DFT results

| compound | symmetry | theory | remark | result |
|---|---|---|---|---|
| Pu5AgHg2 | Pn-3m | DFT-r2SCAN | - | volume of the unit cell 398.1 Å³; number of atoms in the cell 16 |
| Mn3Co4Ge | Fmmm | DFT-PBEsol | doubtful: it relaxed to a cell whose proportions differ from the given one's by over 8% | unit-cell volume 358.5 Å³; number of formula units Z 4; volume per atom 11.20 Å³ |